DFT results

r2SCAN+U run on F6 In1 V1 Zn1 in C2 finished: site moments (V) = 1.54 μB
r2SCAN+U run on Ca2 Fe1 O4 in I4₁/acd finished: site moments (Fe) = 3.42 μB
r2SCAN meta-GGA run on Fe8 Zn1 Zr3 in R3m finished: site moments (Zn) = -0.12 μB
r2SCAN meta-GGA run on TiVMn2 in P4/mmm finished: site moments (Ti) = -0.85 μB, site moments (V) = -1.81 μB, site moments (Mn) = 2.18 μB
r2SCAN meta-GGA run on Al1 Co1 La4 in P2₁/m finished: site moments (Al) = -0.04 μB
r2SCAN+U run on Cs2 F6 Li1 Ti1 in C2/m finished: site moments (Ti) = 0.71 μB
r2SCAN meta-GGA run on Ba1 La5 Sn3 in P6₃/mcm finished: site moments (Ba) = 0.13 μB, site moments (Sn) = -0.07 μB
r2SCAN meta-GGA run on Sc4MgO in C2/c finished: site moments (Mg) = 0.07 μB